Q: What does PBE+D3 give for L12 CoPt$_{3}$?
A: The unit cell volume is 56.76 Å³, the number of formula units Z is 1 and the volume per atom is 14.19 Å³.

Q: What does MACE-MPA-0 (machine-learned potential) give for LuNi$_{4}$Sn in #216?
A: The unit cell volume (24 atoms) is 341.0 Å³ and the volume per atom is 14.21 Å³.

Task: estimate the DFT (PBEsol) result for Mg2Cd2Se3Te in C2.
Answer: unit cell volume 458.9 Å³ and number of formula units Z 2

Q: What does DFT (r2SCAN) give for Pt (platinum)?
A: The unit cell volume is 61.31 Å³ and the number of atoms in the cell is 4.

Task: estimate the DFT (PBEsol) result for LiNaTa$_{2}$Se$_{6}$ in #38.
Answer: unit cell volume (20 atoms) 649.3 Å³

Q: What does DFT (r2SCAN) give for MgYCu$_{2}$ in #194?
A: The unit cell volume is 148.0 Å³ and the number of formula units Z is 2.

Q: What does r2SCAN+rVV10 give for HfSnPt2S8 in C2/m?
A: The unit cell volume (Z = 2) is 501.2 Å³.

Q: What does SevenNet-0 (machine-learned potential) give for La3LuO6 in R-3?
A: The unit cell volume (hexagonal axes, 60 atoms) is 1036 Å³ and the volume per atom is 17.27 Å³.

Task: estimate the PET-OMat-S (machine-learned potential) result for KFe$_{2}$As$_{2}$ in #139.
Answer: unit cell volume 199.6 Å³, number of formula units Z 2 and volume per atom 19.96 Å³

Q: What does PET-OMAD-S (machine-learned potential) give for LaIn$_{3}$ in #221?
A: The unit cell volume (Z = 1) is 103.9 Å³.

Task: estimate the DFT (PBEsol) result for CdZnNF in P3m1.
Answer: unit cell volume (4 atoms) 58.78 Å³ and volume per atom 14.70 Å³

Task: estimate the DFT (PBE) result for ScZnTlC$_{2}$ in #115.
Answer: unit cell volume 86.90 Å³ and number of atoms in the cell 5

Q: What does r2SCAN+D3(BJ) give for SiMoO5 in C2/c?
A: The unit cell volume is 342.9 Å³ and the number of formula units Z is 4.

Q: What does DFT (r2SCAN) give for BaMg$_{3}$Ga$_{2}$Ge$_{2}$O$_{10}$Cl$_{2}$ in #5?
A: The unit cell volume (Z = 2) is 548.8 Å³.

Task: estimate the r2SCAN+rVV10 result for Rb2AsI5 in I4mm.
Answer: unit cell volume 714.2 Å³ and number of atoms in the cell 16

Task: estimate the DFT (r2SCAN) result for KLi$_{2}$Sb in #38.
Answer: unit cell volume (Z = 2) 236.5 Å³

Task: estimate the PET-OMat-S (machine-learned potential) result for CrGe$_{2}$S$_{3}$ in #71.
Answer: unit cell volume 224.4 Å³ and number of formula units Z 2

Q: What does r2SCAN+rVV10 give for AgGa5S8 in P-42m?
A: The unit cell volume is 298.8 Å³ and the number of atoms in the cell is 14.

Q: What does CHGNet 0.3.0 (machine-learned potential) give for Ti$_{2}$VCN$_{2}$ in #12?
A: The unit cell volume (Z = 4) is 227.5 Å³.

Q: What does DFT (PBEsol) give for SnS$_{2}$ (tin disulfide) in #227?
A: The unit cell volume (48 atoms) is 1110 Å³.

Task: estimate the AM05 result for AsAlN2 in P3m1.
Answer: unit cell volume (8 atoms) 110.4 Å³ and volume per atom 13.80 Å³

Task: estimate the DFT (PBEsol) result for Sc$_{6}$InN$_{7}$ in #12.
Answer: unit cell volume 317.7 Å³ and number of atoms in the cell 28

Q: What does DFT (r2SCAN) give for Ag$_{3}$VO$_{4}$ (silver orthovanadate) in #121?
A: The unit cell volume is 242.7 Å³ and the number of formula units Z is 2.

Task: estimate the PET-OMAD-S (machine-learned potential) result for K$_{2}$Au$_{8}$Sn$_{3}$Ge in #42.
Answer: unit cell volume 1258 Å³ and number of formula units Z 4

Q: What does DFT (r2SCAN) give for Cs3CaInSn3 in Pnma?
A: The unit cell volume is 1591 Å³ and the number of atoms in the cell is 32.

Task: estimate the r2SCAN-L result for AlTe (aluminum monotelluride) in #225.
Answer: unit cell volume 198.2 Å³ and number of atoms in the cell 8

Q: What does DFT (PBEsol) give for Mg$_{4}$As$_{2}$S in #187?
A: The unit cell volume (Z = 1) is 181.7 Å³ and the volume per atom is 25.96 Å³.

Q: What does DFT (PBEsol) give for V$_{2}$WPd$_{12}$ in #87?
A: The unit cell volume is 427.7 Å³ and the number of atoms in the cell is 30.

Q: What does PET-OMAD-S (machine-learned potential) give for SnGe$_{5}$SeTe$_{5}$ in #8?
A: The unit cell volume (24 atoms) is 630.9 Å³ and the volume per atom is 26.29 Å³.

Task: estimate the r2SCAN+rVV10 result for RuSiSe in #31.
Answer: unit cell volume 98.10 Å³, number of atoms in the cell 6 and volume per atom 16.35 Å³

Q: What does DFT (r2SCAN) give for Ga$_{2}$Al$_{3}$BN$_{6}$ in #156?
A: The unit cell volume is 120.3 Å³ and the number of formula units Z is 1.

Task: estimate the DFT (r2SCAN) result for SrGa2Ge2O8 in P21/c.
Answer: unit cell volume 767.0 Å³ and number of formula units Z 4